{"compound": "Y3Si6N11", "space_group": "No. 100", "system": "conduction electrons", "method": "HSE06 + SOC", "peak τ-scaled power factor σS²/τ at 300 K [×10¹⁰ W/(m K² s)]": 11, "peak τ-scaled power factor σS²/τ at 600 K [×10¹⁰ W/(m K² s)]": 15, "peak τ-scaled power factor σS²/τ at 900 K [×10¹⁰ W/(m K² s)]": 15}
{"compound": "Mg2HgZnS4", "space_group": "No. 121", "system": "valence-band holes", "method": "HSE06 + SOC", "peak τ-scaled power factor σS²/τ at 300 K [×10¹⁰ W/(m K² s)]": 20, "peak τ-scaled power factor σS²/τ at 600 K [×10¹⁰ W/(m K² s)]": 53, "peak τ-scaled power factor σS²/τ at 900 K [×10¹⁰ W/(m K² s)]": 77}
{"compound": "WO3", "space_group": "No. 193", "system": "conduction electrons", "method": "HSE06 + SOC", "maximum power factor divided by relaxation time at 300 K with a Seebeck coefficient magnitude of at least 100 μV/K [×10¹⁰ W/(m K² s)]": 4.1}
{"compound": "BaNpO4(OH)·H2O", "space_group": "P-1", "system": "electrons", "method": "r2SCAN + SOC", "remark": "The undoped crystal's own electrons and holes change the coefficient by 10 μV/K or more up to 10¹⁹ per cm³ at 900 K, and the second set's often at heavier doping and lower temperature too. Those values, of which some even have their sign reversed, hang on the gap, and on giving electrons and holes the same relaxation time. r2SCAN usually makes a gap too narrow. HSE06 gives these bands a gap of 3.18 eV; The electrons are so heavy that they may hop rather than move in bands, which the calculation assumes", "peak τ-scaled power factor σS²/τ at 300 K [×10¹⁰ W/(m K² s)]": 0.10, "peak τ-scaled power factor σS²/τ at 600 K [×10¹⁰ W/(m K² s)]": 0.079, "peak τ-scaled power factor σS²/τ at 900 K [×10¹⁰ W/(m K² s)]": 0.064}
{"compound": "pyrochlore La2Hf2O7", "system": "conduction electrons", "method": "r2SCAN + SOC", "peak τ-scaled power factor σS²/τ at 300 K [×10¹⁰ W/(m K² s)]": 23, "peak τ-scaled power factor σS²/τ at 600 K [×10¹⁰ W/(m K² s)]": 28, "peak τ-scaled power factor σS²/τ at 900 K [×10¹⁰ W/(m K² s)]": 27}
{"compound": "AgPS", "space_group": "No. 62", "system": "valence-band holes", "method": "r2SCAN + SOC", "remark": "The undoped crystal's own electrons and holes change the coefficient by 10 μV/K or more up to 10¹⁹ per cm³ at 600 K and up to 10²⁰ at 900 K, and the second set's often at heavier doping and lower temperature too. Those values, of which some even have their sign reversed, hang on the gap, and on giving electrons and holes the same relaxation time. r2SCAN usually makes a gap too narrow. HSE06 gives these bands a gap of 0.89 eV", "peak τ-scaled power factor σS²/τ at 300 K [×10¹⁰ W/(m K² s)]": 4.3, "peak τ-scaled power factor σS²/τ at 600 K [×10¹⁰ W/(m K² s)]": 12, "peak τ-scaled power factor σS²/τ at 900 K [×10¹⁰ W/(m K² s)]": 21}
{"compound": "Hg3BeTe4", "space_group": "No. 215", "system": "conduction electrons", "method": "r2SCAN + SOC", "remark": "The undoped crystal's own electrons and holes change the coefficient by 10 μV/K or more up to 10¹⁸ per cm³ at 600 K and up to 10¹⁸ at 900 K, and the second set's often at heavier doping and lower temperature too. Those values hang on the gap, and on giving electrons and holes the same relaxation time. r2SCAN usually makes a gap too narrow. HSE06 gives these bands a gap of 0.63 eV", "peak τ-scaled power factor σS²/τ at 300 K [×10¹⁰ W/(m K² s)]": 0.87, "peak τ-scaled power factor σS²/τ at 600 K [×10¹⁰ W/(m K² s)]": 5.4, "peak τ-scaled power factor σS²/τ at 900 K [×10¹⁰ W/(m K² s)]": 14}
{"compound": "Pt4SeS3", "space_group": "P-4m2", "system": "holes", "method": "HSE06 + SOC", "maximum power factor divided by relaxation time at 300 K with a Seebeck coefficient magnitude of at least 100 μV/K [×10¹⁰ W/(m K² s)]": 23}
{"compound": "Sn4TeS3", "space_group": "Pm", "system": "electrons", "method": "HSE06 + SOC", "peak τ-scaled power factor σS²/τ at 300 K [×10¹⁰ W/(m K² s)]": 9.3, "peak τ-scaled power factor σS²/τ at 600 K [×10¹⁰ W/(m K² s)]": 34, "peak τ-scaled power factor σS²/τ at 900 K [×10¹⁰ W/(m K² s)]": 67}
{"compound": "Bi2O2Se", "space_group": "No. 139", "system": "valence-band holes", "method": "r2SCAN + SOC", "remark": "The undoped crystal's own electrons and holes change the coefficient by 10 μV/K or more up to 10¹⁸ per cm³ at 600 K and up to 10¹⁹ at 900 K, and the second set's often at heavier doping and lower temperature too. Those values, of which some even have their sign reversed, hang on the gap, and on giving electrons and holes the same relaxation time. r2SCAN usually makes a gap too narrow. HSE06 gives these bands a gap of 0.82 eV", "peak τ-scaled power factor σS²/τ at 300 K [×10¹⁰ W/(m K² s)]": 25, "peak τ-scaled power factor σS²/τ at 600 K [×10¹⁰ W/(m K² s)]": 79, "peak τ-scaled power factor σS²/τ at 900 K [×10¹⁰ W/(m K² s)]": 120}
{"compound": "SrAg2O2", "space_group": "No. 141", "system": "valence-band holes", "method": "r2SCAN + SOC", "peak τ-scaled power factor σS²/τ at 300 K [×10¹⁰ W/(m K² s)]": 8.7, "peak τ-scaled power factor σS²/τ at 600 K [×10¹⁰ W/(m K² s)]": 16, "peak τ-scaled power factor σS²/τ at 900 K [×10¹⁰ W/(m K² s)]": 19}
{"compound": "ZnAs", "space_group": "Pbca", "system": "holes", "method": "r2SCAN + SOC", "remark": "The undoped crystal's own electrons and holes change the coefficient by 10 μV/K or more up to 10¹⁸ per cm³ at 600 K and up to 10¹⁹ at 900 K, and the second set's often at heavier doping and lower temperature too. Those values hang on the gap, and on giving electrons and holes the same relaxation time. r2SCAN usually makes a gap too narrow. HSE06 gives these bands a gap of 0.90 eV", "peak τ-scaled power factor σS²/τ at 300 K [×10¹⁰ W/(m K² s)]": 5.2, "peak τ-scaled power factor σS²/τ at 600 K [×10¹⁰ W/(m K² s)]": 14, "peak τ-scaled power factor σS²/τ at 900 K [×10¹⁰ W/(m K² s)]": 25}
{"compound": "Li3NbO4", "space_group": "No. 31", "system": "conduction electrons", "method": "HSE06 + SOC", "remark": "The electrons are so heavy that they may hop rather than move in bands, which the calculation assumes", "peak τ-scaled power factor σS²/τ at 300 K [×10¹⁰ W/(m K² s)]": 10, "peak τ-scaled power factor σS²/τ at 600 K [×10¹⁰ W/(m K² s)]": 15, "peak τ-scaled power factor σS²/τ at 900 K [×10¹⁰ W/(m K² s)]": 14}
{"compound": "AgBO2", "space_group": "No. 122", "system": "valence-band holes", "method": "r2SCAN + SOC", "peak τ-scaled power factor σS²/τ at 300 K [×10¹⁰ W/(m K² s)]": 25, "peak τ-scaled power factor σS²/τ at 600 K [×10¹⁰ W/(m K² s)]": 41, "peak τ-scaled power factor σS²/τ at 900 K [×10¹⁰ W/(m K² s)]": 41}
{"compound": "rh-In2O3", "system": "valence-band holes", "method": "r2SCAN + SOC", "peak τ-scaled power factor σS²/τ at 300 K [×10¹⁰ W/(m K² s)]": 35, "peak τ-scaled power factor σS²/τ at 600 K [×10¹⁰ W/(m K² s)]": 46, "peak τ-scaled power factor σS²/τ at 900 K [×10¹⁰ W/(m K² s)]": 50}
{"compound": "BiBO3", "space_group": "No. 14", "system": "valence-band holes", "method": "r2SCAN + SOC", "peak τ-scaled power factor σS²/τ at 300 K [×10¹⁰ W/(m K² s)]": 4.7, "peak τ-scaled power factor σS²/τ at 600 K [×10¹⁰ W/(m K² s)]": 14, "peak τ-scaled power factor σS²/τ at 900 K [×10¹⁰ W/(m K² s)]": 23}